Simulation summary

Within DFT-r2SCAN, Hf4Nb4Sb4Si8Te4Tl in Cmmm is found to have a cell volume (50 atoms) of 1082 Å³.

Cu2NiSn in P4/nmm was studied in vdW-DF-C09 (remark: doubtful: it relaxed to a cell whose proportions differ from the given one's by over 8%), where its cell volume equals 108.8 Å³ and its number of formula units Z equals 2.

Within MACE-MPA-0 (machine-learned potential), ordered Hf0.25Zr0.75Zn in Im-3m is found to have a cell volume of 294.5 Å³, a number of atoms in the cell of 16 and a volume per atom of 18.41 Å³.

Within DFT-HSE06, CdHgSe3Zn in Cm is found to have a cell volume (Z = 2) of 324.5 Å³.

zinc orthovanadate in Cmce was studied in DFT-HSE06, where its cell volume equals 581.9 Å³ and its number of formula units Z equals 4.

Within DFT-PBEsol, Cs2Fe4SSe3 in Amm2 is found to have a cell volume of 400.9 Å³ and a number of formula units Z of 2.

1T-TiSe2 in P-3m1 was studied in r²SCAN+rVV10, where its cell volume equals 66.20 Å³ and its number of atoms in the cell equals 3.

K2HgSiTe4 in I-42m was studied in r²SCAN+rVV10, where its cell volume (16 atoms) equals 520.2 Å³.

Ba3S8Si2Sr in C2 was studied in DFT-HSE06, where its cell volume equals 779.7 Å³, its number of formula units Z equals 2 and its volume per atom equals 27.85 Å³.

Within DFT-HSE06, Ba6CaSr2Zn3 in Cmm2 is found to have a cell volume (Z = 2) of 1130 Å³.

Ga5Li6N7 in R3m was studied in DFT-r2SCAN, where its cell volume (hexagonal axes, 54 atoms) equals 530.3 Å³.

Y2Zn17 in R-3m was studied in DFT-r2SCAN, where its cell volume (hexagonal axes) equals 880.6 Å³ and its number of atoms in the cell equals 57.

AlBNP in P3m1 was studied in DFT-PBEsol, where its cell volume (Z = 1) equals 45.74 Å³.

CaGe2Y in Amm2 was studied in BEEF-vdW, where its cell volume equals 191.0 Å³ and its number of atoms in the cell equals 8.

Within DFT-r2SCAN, Ag2CdS2Se2Sn in Ama2 is found to have a cell volume of 851.8 Å³ and a number of formula units Z of 4.

Al3Ga2IrSc3 in P-62m was studied in AM05, where its cell volume equals 155.5 Å³, its number of formula units Z equals 1 and its volume per atom equals 17.27 Å³.

Co3Mn3V2O16 in P1 was studied in r²SCAN+U, where its cell volume (24 atoms) equals 239.3 Å³ and its volume per atom equals 9.970 Å³.

YAuSe2 in C2/m was studied in rev-vdW-DF2, where its cell volume (Z = 2) equals 240.2 Å³.

Al2Co2IrPtTi2 in P-4m2 was studied in PET-OMat-S (machine-learned potential), where its cell volume equals 111.0 Å³, its number of formula units Z equals 1 and its volume per atom equals 13.88 Å³.

Within DFT-PBEsol, K4Rb2Au4BrCl in I-4m2 is found to have a cell volume of 722.6 Å³, a number of formula units Z of 2 and a volume per atom of 30.11 Å³.

AuV5 in P2/m was studied in PET-OMAD-S (machine-learned potential), where its cell volume equals 81.14 Å³ and its number of atoms in the cell equals 6.

Within DFT-r2SCAN, Ac2AuO2 in I4/mmm is found to have a cell volume of 235.5 Å³, a number of formula units Z of 2 and a volume per atom of 23.55 Å³.

Within DFT-r2SCAN, Ti5O8 in C2/m is found to have a cell volume of 275.3 Å³ and a number of atoms in the cell of 26.

Within DFT-r2SCAN, AgF6Li2 in P4_2/mnm is found to have a cell volume of 201.4 Å³ and a number of atoms in the cell of 18.

ordered Mg0.25Cd0.75Se in P-43m was studied in r²SCAN+rVV10, where its cell volume (8 atoms) equals 222.2 Å³.

Within DFT-r2SCAN, carbon dioxide in C2 is found to have a cell volume of 218.9 Å³ and a number of atoms in the cell of 24.

BiCu3Se4 in I-42m was studied in DFT-PBEsol, where its cell volume (Z = 2) equals 365.5 Å³.

Within r²SCANh, BGa2O12P3 in P6_3/m is found to have a cell volume of 398.9 Å³ and a number of formula units Z of 2.

AlLiMg2Se4 in Pmn2_1 was studied in r²SCANh, where its cell volume equals 396.5 Å³ and its number of atoms in the cell equals 16.

Within DFT-r2SCAN, Nb2FeCo in P4/nmm is found to have a cell volume of 118.0 Å³, a number of formula units Z of 2 and a volume per atom of 14.75 Å³.

LaO4Pd in P-1 was studied in DFT-PBEsol, where its cell volume equals 82.61 Å³ and its number of formula units Z equals 1.

niobium was studied in MS2, where its cell volume equals 36.11 Å³, its number of atoms in the cell equals 2 and its volume per atom equals 18.06 Å³.